| crystal | symmetry | functional | result |
|---|---|---|---|
| tetragonal TaNbWMo | No. 99 | GGA-PBEsol | unit cell volume (4 atoms) 65.53 Å³ |
| tetragonal Fe6CoAu2 | No. 129 | r2SCAN meta-GGA | unit cell volume 233.8 Å³; number of formula units Z 2 |